tetragonal Sn3ZnAg12 (No. 123), Sn-119 Mossbauer data by r²SCAN → average isomer shift relative to CaSnO3 or SnO2 2.13 mm/s
Sr2Pt4CuSn3 (P-4m2), 119Sn Mössbauer spectrum by r²SCAN → average isomer shift relative to CaSnO3 or SnO2 1.67 mm/s
monoclinic Sn3Ta2Ti4C3 (No. 15), Sn-119 Mossbauer data by r²SCAN → average isomer shift relative to CaSnO3 or SnO2 1.96 mm/s